DFT results

## Ti₉SnO₂₀ (space group C2/m, monoclinic)
HSE06 results
ε_∞: 5.72
RI: 2.39
birefringence Δn: 0.209
normal-incidence reflectance below the band gap: 0.168
optical polarizability: 46.4 Å³ per formula unit

## RbTlEr₄Ta₂W₄O₂₄ (space group C2, monoclinic)
PBE0 results
ε_∞: 3.81
lowest zone-centre optical mode frequency: 34 1/cm
wavenumber of the highest vibrational mode at the Brillouin zone center with TO–LO splitting: 990 1/cm

## defect chalcopyrite CdIn₂Se₄ (space group I4̄, tetragonal)
r2SCAN results
ε_∞: 6.71

## Tl₂Mn(SO₄)₂·6H₂O (space group P2₁/c, monoclinic)
r2SCAN+U+rVV10 and HSE06 results
ε_∞: 2.58
lattice contribution to the static dielectric constant: 5.57
RI: 1.61
birefringence Δn: 0.019
normal-incidence reflectance below the band gap: 0.054
optical polarizability: 27.5 Å³ per formula unit
measured: refractive index 1.5996 (at 589 nm, middle principal value), size of the birefringence 0.0223 (monoclinic Tutton's salt, single crystal, at 589 nm)

## MgHg₂Se₃ (space group Imm2, orthorhombic)
r2SCAN and r2SCAN+rVV10 results
ε_∞: 8.19
lattice contribution to the static dielectric constant: 7.64
RI: 2.86
birefringence Δn: 0.143
normal-incidence reflectance below the band gap: 0.233
optical polarizability: 28.2 Å³ per formula unit

## Sr₂AgCuSe₂F₂ (space group P4̄m2, tetragonal)
r2SCAN results
remark: has imaginary modes
ε_∞: 5.19
RI: 2.28
birefringence Δn: 0.314
normal-incidence reflectance below the band gap: 0.152
optical polarizability: 21.4 Å³ per formula unit
ω_LO,max: 372 1/cm

## SiSeS (space group Ima2, orthorhombic)
HSE06 results
ε_∞: 4.19
RI: 2.05
birefringence Δn: 0.379
normal-incidence reflectance below the band gap: 0.118
optical polarizability: 9.76 Å³ per formula unit

## In(IO3)2(OH)·H2O (space group P-1)
r2SCAN and r2SCAN+rVV10 results
ε_∞: 3.54
lattice contribution to the static dielectric constant: 6.53
RI: 1.88
birefringence Δn: 0.197
normal-incidence reflectance below the band gap: 0.094
optical polarizability: 19.1 Å³ per formula unit

## C8H8Cl2CoN4 (space group I4122)
HSE06 results
ε_∞: 2.89
RI: 1.70
birefringence Δn: 0.018
normal-incidence reflectance below the band gap: 0.067
optical polarizability: 24.1 Å³ per formula unit

## C₂H₆SeSCl₂ (space group P2₁, monoclinic)
r2SCAN and r2SCAN+rVV10 results
ε_∞: 3.50
lattice contribution to the static dielectric constant: 3.55
RI: 1.87
birefringence Δn: 0.284
normal-incidence reflectance below the band gap: 0.092
optical polarizability: 18.0 Å³ per formula unit

## NiAs-type MgSe (space group P6₃/mmc, hexagonal)
HSE06 results
ε_∞: 5.93
RI: 2.43
birefringence Δn: 0.001
normal-incidence reflectance below the band gap: 0.174
optical polarizability: 6.10 Å³ per formula unit
measured: MgSe (phase not stated): refractive index 2.48 (at 589 nm); MgSe (rock-salt, Fm-3m): electronic permittivity 5.95

## La₄Al₂O₉ (space group P2₁/c, monoclinic)
HSE06 results
ε_∞: 3.40
RI: 1.84
birefringence Δn: 0.030
normal-incidence reflectance below the band gap: 0.088
optical polarizability: 25.2 Å³ per formula unit